Calculated properties

compound, space group, method, formation energy from the elements [eV atom⁻¹]
Li2TmZn4, #194, r2SCAN, -0.27